DFT results

[r²SCAN+rVV10] Cl2 La2 Se1 in #166: volume of the conventional unit cell (hexagonal axes) = 435.9 Å³, number of formula units Z = 3
[r²SCAN+rVV10] Hf2Zr3P2Te4 in R-3m: volume of the conventional unit cell (hexagonal axes) = 769.2 Å³, number of formula units Z = 3
[HSEsol] Cu1 P3 Rb2 S9 in #4: volume of the conventional unit cell = 837.9 Å³, number of atoms in the cell = 30
[r²SCANh] ordered Ga0.5Al0.5BO3 in #148: volume of the conventional unit cell (hexagonal axes) = 245.1 Å³, number of atoms in the cell = 30
[r²SCAN+rVV10] Li2Ti3S6 in R-3: volume of the conventional unit cell (hexagonal axes) = 559.4 Å³, number of atoms in the cell = 33, volume per atom = 16.95 Å³
[r2SCAN meta-GGA] TiCoP in Pnma: volume of the conventional unit cell (Z = 4) = 143.9 Å³, volume per atom = 11.99 Å³
[DFT (PBEsol)] Co10 Cu1 Ru1 in #8: volume of the conventional unit cell = 256.2 Å³, number of atoms in the cell = 24, volume per atom = 10.68 Å³
[DFT-LDA] ordered Sc0.5Al0.5N in #123: volume of the conventional unit cell (4 atoms) = 38.91 Å³
[PBE0] trippkeite (CuAs2O4): volume of the conventional unit cell (Z = 4) = 436.2 Å³
[PET-OMAD-S (machine-learned potential)] Cd1 Te2 Zn1 in #160: volume of the conventional unit cell (hexagonal axes) = 372.9 Å³, number of formula units Z = 3, volume per atom = 31.07 Å³
[DFT (PBEsol)] Ir1 O3 Sr2 in #71: volume of the conventional unit cell = 177.6 Å³, number of atoms in the cell = 12, volume per atom = 14.80 Å³
[r2SCAN meta-GGA] Ta2Nb2Pd in Fmmm: volume of the conventional unit cell = 346.6 Å³, number of atoms in the cell = 20
[r2SCAN meta-GGA] KIO4 in I41/a: volume of the conventional unit cell = 412.1 Å³, number of formula units Z = 4
[r2SCAN meta-GGA] Al1 As2 Ga4 N3 in #44: volume of the conventional unit cell = 297.4 Å³, number of formula units Z = 2
[DFT (PBE)] Ba2 O6 Sn1 Ti1 in #123: volume of the conventional unit cell (Z = 1) = 138.9 Å³, volume per atom = 13.89 Å³
[SevenNet-0 (machine-learned potential)] Cd3 Se2 Te1 in #156: volume of the conventional unit cell = 383.9 Å³, number of atoms in the cell = 12, volume per atom = 31.99 Å³
[SevenNet-0 (machine-learned potential)] ordered Mg0.75Zn0.25O in #65: volume of the conventional unit cell (16 atoms) = 156.6 Å³
[r2SCAN meta-GGA] Co1 Ge2 La1 in #63: volume of the conventional unit cell (16 atoms) = 307.2 Å³
[PBE+D3] ferroelectric NaNO2: volume of the conventional unit cell = 106.6 Å³, number of formula units Z = 2, volume per atom = 13.33 Å³
[MACE-MPA-0 (machine-learned potential)] ordered Zn0.5Cd0.25Hg0.25S0.75Se0.25 in #6: volume of the conventional unit cell (8 atoms) = 192.6 Å³
[BEEF-vdW] LiNbIrIn in F-43m: volume of the conventional unit cell (16 atoms) = 259.6 Å³
[r²SCAN+U] LiCo(SeO4)2 in C2/m: volume of the conventional unit cell (Z = 2) = 285.8 Å³
[r²SCAN+D3(BJ)] Ta2Ru in P4/mmm: volume of the conventional unit cell = 97.56 Å³, number of atoms in the cell = 6, volume per atom = 16.26 Å³
[r2SCAN meta-GGA] As1 H2 Li1 O4 in #33: volume of the conventional unit cell (32 atoms) = 360.6 Å³
[r2SCAN meta-GGA] LaTaON2 in Imma: volume of the conventional unit cell = 263.6 Å³, number of formula units Z = 4
[r²SCAN+SOC] Al3 Cu2 in #164: volume of the conventional unit cell (5 atoms) = 72.71 Å³
[DFT (PBE)] MgHPO3·H2O in #31: volume of the conventional unit cell (18 atoms) = 216.0 Å³, volume per atom = 12.00 Å³
[TM] Br1 N3 Pb1 in #11: volume of the conventional unit cell (10 atoms) = 178.8 Å³
[r²SCAN+rVV10] HfGe2O6 in C2/c: volume of the conventional unit cell (36 atoms) = 499.7 Å³, volume per atom = 13.88 Å³
[DFT-LDA] Cu3 Hf1 S4 in #215: volume of the conventional unit cell (Z = 1) = 155.2 Å³, volume per atom = 19.41 Å³
[DFT (PBE)] Bi1 O3 Ti1 in #160: volume of the conventional unit cell (hexagonal axes, 15 atoms) = 194.2 Å³
[r²SCAN+D3(BJ)] Li2 Se3 Si1 in #9: volume of the conventional unit cell = 537.0 Å³, number of atoms in the cell = 24